Simulation summary

tetragonal Mn₃Ga (100) on cubic LaAlO₃ (100)
functional: r2SCAN+rVV10
shortest distance across the interface: 2.06 angstrom
dipole-induced potential shift at the interface: 1.45 eV